First-principles data

At the DFT (r2SCAN) level, AlGa4In2 (Cmmm, no. 65) shows a color coordinate L* of 97, an a* value of 0.00, a b* value of 0.00 and a CIELAB chroma of 0.00.